Calculated properties

At the HSE06 hybrid DFT level, tetragonal AgNi₂VS₄ in P4̄2m, tetragonal (remark: doubtful) shows a computed band gap of 1.1 eV.

At the HSE06 hybrid DFT level, orthorhombic LaY(BO₃)₂ in Pmn2₁, orthorhombic shows a computed band gap of 6.5 eV.